compound & space group & case & theory & remark & result \\
\hline
Ca$_2$GeSiN$_4$ & I$\bar{4}$ & substitutional vanadium on the germanium site & r²SCAN with HSE06 band edges & - & transition level above valence band (-2/-3) 4.98 eV; transition level below conduction band (-2/-3) 0.03 eV \\
SrCa2MgNi & P4/mmm & - & r2SCAN & - & reflectance (450 nm) 55 %; reflectance (550 nm) 55 %; reflectance (633 nm) 59 %; reflectance (650 nm) 59 % \\
V$_5$Sb & Cmmm & Sb-121 Mossbauer data & r2SCAN & - & isomer shift against InSb (Sb) 3.00 mm/s; quadrupole coupling (Sb) 1.83 mm/s; field gradient Vzz (Sb) -4.17 ×10²¹ V/m²; field gradient's asymmetry (Sb) 0.53 \\
PtMoSe$_4$ & C2/m & - & MACE-MPA-0 (machine-learned potential) & doubtful: it includes the strain energy of another functional's geometry & energy of formation -0.26 eV/atom \\
YWN$_2$ & P$\bar{1}$ & temperature: 300, grain: 20, mass of: N, mass: 56.0 & Boltzmann equation in r²SCAN, with N's mass set to 56 & without scattering by electrons & lattice thermal conductivity along b at 300 K by the Boltzmann equation in r2SCAN, with one element's mass changed 7.73 W/(m K); lattice thermal conductivity along c at 300 K by the Boltzmann equation in r2SCAN, with one element's mass changed 8.39 W/(m K); mean lattice thermal conductivity in grains of 20 nm at 300 K by the Boltzmann equation in r2SCAN, with one element's mass changed 3.28 W/(m K) \\
Sr0.5Pb0.5Hf0.5Ti0.5O3/KTa0.5Sb0.5O3 on Sr0.5Pb0.5Hf0.5Ti0.5O3(001) & - & - & a dielectric-dependent hybrid + spin-orbit coupling & - & hole barrier from the first layer into the second 1.33 eV; calculated first layer's gap 3.41 eV; calculated second layer's gap 4.82 eV \\
RbAgPuTe$_2$S & P2$_1$/m & - & r²SCAN+rVV10 & - & sizes of spin moments (with spin-orbit coupling, Pu) 4.15 μB \\
a-Sb$_9$As$_7$Se$_{84}$ & - & - & r²SCAN+rVV10 & a learned potential made the glass & mean Born charge (As) 1.76 e; mean Born charge (Sb) 2.67 e; mean Born charge (Se) -0.43 e \\